Computed values

GeF2 in Pnma by r2SCAN+D4 => cell volume (12 atoms) 189.2 Å³, volume per atom 15.77 Å³
cubic TiS2 in Fd-3m by BEEF-vdW => cell volume 955.2 Å³, number of formula units Z 16, volume per atom 19.90 Å³
tetragonal Cs₂YbCl₄ in I4/mmm by r2SCAN+rVV10 => cell volume (14 atoms) 485.8 Å³
hexagonal LiCdSb in P6₃mc by r2SCAN+rVV10 => cell volume 144.2 Å³, number of formula units Z 2
rhombohedral ordered AlP₀.₅Sb₀.₅ in R3m by hybrid DFT (HSE06) => cell volume (hexagonal axes, 24 atoms) 592.4 Å³
monoclinic mercury selenide in C2 by MACE-MPA-0+D3(BJ) (machine-learned potential) => cell volume 315.8 Å³, number of atoms in the cell 12
tetragonal Pt₂PdFe₉ in P4/mmm by EAM (force field) => cell volume (Z = 1) 146.1 Å³, volume per atom 12.17 Å³
orthorhombic CaMn₂PN in Cmcm by DFT (r2SCAN) => cell volume (20 atoms) 290.2 Å³